* PtPdFr2H4 in No. 38: HISS energy of mixing from FrPdH2 and FrPtH2 in the Cmcm structure -56.45 meV/atom